r²SCAN run on BaAgIn5 [P4/mmm] finished: ΔE_hull = 142 meV/atom, cohesive energy (E_coh) = 2.66 eV atom⁻¹, DOS at EF = 0.49 per eV per atom, Sommerfeld constant without mass enhancement = 8.05 mJ/(mol K²), theoretical density = 6.99 g cm⁻³
r²SCAN run on KH4C2PO6 [P2_1, monoclinic] finished: isochoric heat capacity CV at T = 50 K = 45 J/(mol K), isochoric heat capacity CV at T = 100 K = 85 J/(mol K), isochoric heat capacity CV at T = 200 K = 133 J/(mol K), isochoric heat capacity CV at T = 298 K = 169 J/(mol K), isochoric heat capacity CV at T = 600 K = 246 J/(mol K), isochoric heat capacity CV at T = 1000 K = 294 J/(mol K)
r²SCAN run on HfTi5N4 [C2/m] finished: ΔE_hull = 78 meV/atom, cohesive energy (E_coh) = 6.49 eV atom⁻¹, DOS at EF = 0.51 per eV per atom, Sommerfeld constant without mass enhancement = 12.0 mJ/(mol K²), theoretical density = 6.68 g cm⁻³, energy of formation including the spin-orbit interaction = -1.597 eV atom⁻¹
r²SCAN run on La6Ir2PtN [P2_1/c, monoclinic] finished: ΔE_hull = 66 meV/atom, cohesive energy (E_coh) = 5.74 eV atom⁻¹, DOS at EF = 0.80 per eV per atom, Sommerfeld constant without mass enhancement = 18.9 mJ/(mol K²), theoretical density = 8.81 g cm⁻³, energy of formation including the spin-orbit interaction = -0.887 eV atom⁻¹
r²SCAN run on Sc4Pt3Cu [Pm, monoclinic] finished: ΔE_hull = 19 meV/atom, cohesive energy (E_coh) = 5.70 eV atom⁻¹, DOS at EF = 0.59 per eV per atom, Sommerfeld constant without mass enhancement = 11.12 mJ/(mol K²), theoretical density = 9.36 g cm⁻³, energy of formation including the spin-orbit interaction = -1.056 eV atom⁻¹
r2SCAN+rVV10 run on BaMgPd [Cmcm] finished: ΔE_hull = 51 meV/atom, cohesive energy (E_coh) = 3.26 eV atom⁻¹, DOS at EF = 0.59 per eV per atom, Sommerfeld constant without mass enhancement = 4.17 mJ/(mol K²), theoretical density = 4.83 g cm⁻³
r²SCAN run on Zr3Fe2Ga4 [C2/m, monoclinic] finished: ΔE_hull = 83 meV/atom, cohesive energy (E_coh) = 4.65 eV atom⁻¹, DOS at EF = 0.46 per eV per atom, Sommerfeld constant without mass enhancement = 9.72 mJ/(mol K²), theoretical density = 7.21 g cm⁻³
r2SCAN+rVV10 run on Ba2YGeTe5 [Cmc21] finished: ΔE_hull = 28 meV/atom, cohesive energy (E_coh) = 4.26 eV atom⁻¹, DOS at EF = 0.07 per eV per atom, Sommerfeld constant without mass enhancement = 1.35 mJ/(mol K²), theoretical density = 5.55 g cm⁻³, energy of formation including the spin-orbit interaction = -1.433 eV atom⁻¹
r²SCAN run on Hf6Co5Rh [C2/m, monoclinic] finished: ΔE_hull = 91 meV/atom, cohesive energy (E_coh) = 6.01 eV atom⁻¹, DOS at EF = 0.47 per eV per atom, Sommerfeld constant without mass enhancement = 13.2 mJ/(mol K²), theoretical density = 12.69 g cm⁻³, energy of formation including the spin-orbit interaction = -0.421 eV atom⁻¹
r²SCAN run on Sc2Ni3Ge4 [Cmce] finished: ΔE_hull = 40 meV/atom, cohesive energy (E_coh) = 4.77 eV atom⁻¹, DOS at EF = 0.52 per eV per atom, Sommerfeld constant without mass enhancement = 10.98 mJ/(mol K²), theoretical density = 7.00 g cm⁻³
r²SCAN run on Y3Mg3PtCuAu [P-6, hexagonal] finished: ΔE_hull = 0.0 meV/atom, cohesive energy (E_coh) = 4.05 eV atom⁻¹, DOS at EF = 0.76 per eV per atom, Sommerfeld constant without mass enhancement = 16.11 mJ/(mol K²), theoretical density = 6.75 g cm⁻³, energy of formation including the spin-orbit interaction = -0.670 eV atom⁻¹
r²SCAN run on YAg3Zn2 [P6_3/mmc, hexagonal] finished: ΔE_hull = 61 meV/atom, cohesive energy (E_coh) = 2.82 eV atom⁻¹, DOS at EF = 0.43 per eV per atom, Sommerfeld constant without mass enhancement = 6.06 mJ/(mol K²), theoretical density = 8.07 g cm⁻³